Simulation summary

BiSbTe₃ (P2/m, #10); r²SCAN+D4; unit cell volume 342.3 Å³; number of atoms in the cell 10; volume per atom 34.23 Å³
InSbSe (Pm, #6); r²SCAN; unit cell volume (6 atoms) 209.9 Å³
W₂MoSe₆ (P-62m, #189); r²SCAN+D4; unit cell volume 204.8 Å³; number of atoms in the cell 9
Ba₃PbSe₄ (Pm-3m, #221); r²SCAN+rVV10; unit cell volume (Z = 1) 274.7 Å³
Ru₂CoNiSi₄ (Cmmm, #65); GGA-PBEsol; unit cell volume 186.9 Å³; number of formula units Z 2
C₁₈H₁₂CuS₁₂ (P-1, #2); HSE06+D3(BJ); unit cell volume (Z = 1) 526.0 Å³
Ba₂Pt₇Al₁₂ (P-6, #174); r²SCAN; unit cell volume (21 atoms) 374.0 Å³
Al₃BNAs₃ (Cm, #8); r²SCAN; unit cell volume 276.1 Å³; number of atoms in the cell 16